Computed values

spinel zinc silicate by PBEsol+U+SOC -> unit-cell volume 542.1 Å³, number of formula units Z 8
CuInO (#67) by MACE-MPA-0 (machine-learned potential) -> unit-cell volume 212.0 Å³, number of atoms in the cell 12, volume per atom 17.67 Å³
SnHf3O8 (#215) by r2SCAN -> unit-cell volume (12 atoms) 130.9 Å³
Zr2ZnN (P63/mmc) by r2SCAN+rVV10 -> unit-cell volume 129.2 Å³, number of atoms in the cell 8, volume per atom 16.15 Å³
Fe2Sr3B4C4AsP (#41) by r2SCAN -> unit-cell volume 843.0 Å³, number of formula units Z 4
CaAg2Cl4 (#12) by PBEsol -> unit-cell volume (14 atoms) 350.6 Å³, volume per atom 25.04 Å³
AgNbO3 (silver niobate) (#221) by r2SCANh -> unit-cell volume 61.60 Å³, number of atoms in the cell 5
GaInNSb (#25) by PET-OMat-S (machine-learned potential) -> unit-cell volume 88.32 Å³, number of atoms in the cell 4, volume per atom 22.08 Å³
Ni2HfSi2 (#139) by revPBE -> unit-cell volume (Z = 2) 139.1 Å³, volume per atom 13.91 Å³
1T-titanium disulfide by r2SCAN+rVV10 -> unit-cell volume 57.84 Å³, number of formula units Z 1
BiSn3Li8Na4 (#221) by r2SCAN -> unit-cell volume (16 atoms) 330.1 Å³
Cd5S3SeTe (#160) by SevenNet-l3i5 (machine-learned potential) -> unit-cell volume (hexagonal axes) 685.5 Å³, number of formula units Z 3